Simulation summary

Ca8Ir2Cu (Cm) / DFT (r2SCAN) / average QTAIM charge of Ca 1.13 e / average QTAIM charge of Ir -3.45 e / average QTAIM charge of Cu -2.12 e
GeSb2Se4 (R3m) / r2SCAN+rVV10 / average QTAIM charge of Ge 0.67 e / average QTAIM charge of Sb 0.95 e / average QTAIM charge of Se -0.64 e
CmSi3N5 (P212121) / DFT (r2SCAN) / Bader partial charge averaged over Cm sites 2.03 e / average QTAIM charge of Si 3.19 e / average QTAIM charge of N -2.32 e
Heusler SnCuRh2 / DFT (r2SCAN) / average QTAIM charge of Rh -0.52 e / average QTAIM charge of Cu 0.22 e / average QTAIM charge of Sn 0.83 e